DFT results

- BaSn6Te8 in P-3: r²SCAN+rVV10 energy above hull (E_hull) 101 meV atom⁻¹, atomisation energy per atom 3.29 eV per atom, Fermi-level density of states 0.47 per eV per atom, bare Sommerfeld coefficient 16.7 mJ/(mol K²), density 6.13 g/cc, energy of formation including the spin-orbit interaction -0.413 eV per atom